DFT results

| Crystal | Symmetry | Functional | Result |
|---|---|---|---|
| FeCoNi4 | P21/m | PBEsol | unit cell volume (12 atoms) 126.1 Å³; volume per atom 10.51 Å³ |
| hcp Cu | P6<sub>3</sub>/mmc | PBEsol | unit cell volume 22.93 Å³; number of atoms in the cell 2 |
| Ba2 Bi2 S1 Y2 | I4/mmm | PET-OMat-S (machine-learned potential) | unit cell volume (14 atoms) 498.4 Å³; volume per atom 35.60 Å³ |
| Ta2P3 | Pnma | PBEsol | unit cell volume (20 atoms) 310.1 Å³; volume per atom 15.51 Å³ |
| Ta4 W5 | P-3m1 | r2SCAN | unit cell volume (Z = 1) 150.4 Å³ |
| In | P6/mmm | TPSS | unit cell volume 26.99 Å³; number of atoms in the cell 1 |
| Ag1 Ni1 Ti1 | I4mm | HSE06 | unit cell volume (6 atoms) 86.95 Å³ |
| Mg5 Pd1 | P4/mmm | r2SCAN | unit cell volume (Z = 2) 242.9 Å³ |